Computed values

Within HSE06, HfSb₂O₅ (space group Pbcn, orthorhombic) is found to have a total magnetic moment of 0.00 μB/formula unit.
Within r²SCAN, NiV₂S₄ (space group C2/m, monoclinic) is found to have a total magnetic moment of 2.00 μB/formula unit.
Mn₂FeO₄ (space group Fd3̄m, cubic) was studied in r²SCAN, where its total magnetic moment equals 4.00 μB/formula unit.
Sn₇W₈TcO₃₂ (space group C2, monoclinic) was studied in r²SCAN, where its total magnetic moment equals 0.00 μB/formula unit.
Cd₂Ta₂O₇ (space group Fd3̄m, cubic) was studied in r2SCAN+U, where its total magnetic moment equals 0.00 μB/formula unit.
Within PBE, CsK₂Bi (space group Fm3̄m, cubic) is found to have a total magnetic moment of 0.00 μB/formula unit.
Sr₇Sb₂O₁₂ (space group R32, rhombohedral) was studied in r²SCAN, where its total magnetic moment equals 0.00 μB/formula unit.
CrHfTe₄ (space group P2/m, monoclinic) was studied in r2SCAN+rVV10, where its total magnetic moment equals 2.6 μB/formula unit.
Within PBE, LuBS₃ (space group Pna2₁, orthorhombic) is found to have a total magnetic moment of 0.00 μB/formula unit.
Within r²SCAN, LaIrGaSn₂ (space group P4/nmm, tetragonal) is found to have a total magnetic moment of 0.00 μB/formula unit.
MgZrNi (space group Fmmm) was studied in r²SCAN (remark: the magnetic order is undecided), where its total magnetic moment equals 0.4 μB/formula unit.
C18H8N5S2 (space group P21/m) was studied in r2SCAN+rVV10, where its total magnetic moment equals 0.36 μB/formula unit.
Within vdW-DF-cx, MgSb₂Te₂Se₂ (space group R3̄m, rhombohedral) is found to have a total magnetic moment of 0.00 μB/formula unit.
Within LAK, TiAl3-type VPd₃ (remark: other calculations of this phase find no net moment) is found to have a total magnetic moment of 0.97 μB/formula unit.
Within r2SCAN+rVV10, Pb₂ZnF₆ (space group Aea2, orthorhombic) is found to have a total magnetic moment of 0.00 μB/formula unit.
Fe9Sn5 (space group P-6m2) was studied in r²SCAN, where its total magnetic moment equals 22.46 μB/formula unit.
VPd6In (space group P4/mmm) was studied in optB88-vdW (remark: other calculations of this phase find no net moment), where its total magnetic moment equals 0.58 μB/formula unit.
Within r²SCAN, Pd(HF₂)F₄ (space group C2/m, monoclinic) is found to have a total magnetic moment of 0.00 μB/formula unit.
HfS (space group Fm3̄m, cubic) was studied in r²SCAN, where its total magnetic moment equals 0.00 μB/formula unit.
Tl2Be3S4 (space group Ibam) was studied in r2SCAN+rVV10, where its total magnetic moment equals 0.00 μB/formula unit.
Within HSE06+D3, YInS₃ (space group Cmc2₁, orthorhombic) is found to have a total magnetic moment of 0.00 μB/formula unit.
Within r²SCAN, La₈Ge₅S (space group I4̄, tetragonal) (remark: the magnetic order is undecided) is found to have a total magnetic moment of 1.67 μB/formula unit.
Within r²SCAN, TbMoSi (space group Pmmn, orthorhombic) (remark: 4f moments left out; the magnetic order is undecided) is found to have a total magnetic moment of 0.00 μB/formula unit.
Cu₄CdZnO₈ (space group P2/c, monoclinic) was studied in r²SCAN, where its total magnetic moment equals 0.00 μB/formula unit.
Within PBEsol, Fe₂Co₂Ni₅ (space group C2/m, monoclinic) is found to have a total magnetic moment of 11.54 μB/formula unit.
Ni₅Ag₄ (space group I4/m, tetragonal) was studied in r²SCAN (remark: another spin order may be lower), where its total magnetic moment equals 3.02 μB/formula unit.
Mg₂Zr₃O₈ (space group P6₃mc, hexagonal) was studied in r2SCANh, where its total magnetic moment equals 0.00 μB/formula unit.
Zr₂SnS₆ (space group P3̄1m, trigonal) was studied in r2SCAN+rVV10, where its total magnetic moment equals 0.00 μB/formula unit.
Within r²SCAN, CsRh₁₀Al₈Te₂ (space group P4/mmm, tetragonal) is found to have a total magnetic moment of 0.00 μB/formula unit.
Within r2SCAN+rVV10, KLuZnTe₃ (space group Cmcm, orthorhombic) is found to have a total magnetic moment of 0.00 μB/formula unit.
Within r2SCAN+rVV10, LaRuGe (space group P4/nmm, tetragonal) is found to have a total magnetic moment of 0.00 μB/formula unit.
TiPt₆Sn (space group P4/mmm, tetragonal) was studied in PBEsol, where its total magnetic moment equals 0.00 μB/formula unit.